Simulation summary

r2SCAN run on Nd2O2Te (I4/mmm) finished: phonon entropy at 50 K = 20.0 J/(mol K), phonon entropy at 100 K = 55.5 J/(mol K), phonon entropy at 200 K = 111.0 J/(mol K), phonon entropy at 298 K = 152.0 J/(mol K), phonon entropy at 600 K = 233.0 J/(mol K), phonon entropy at 1000 K = 295.0 J/(mol K)
r2SCAN run on SrPd4Si12 (Im-3) finished: E_hull = 193 meV per atom, energy of cohesion = 4.52 eV atom⁻¹, total density of states (TDOS) at E_F = 0.47 per eV per atom, γ_band = 18.9 mJ/(mol K²), theoretical density = 4.77 g/cm3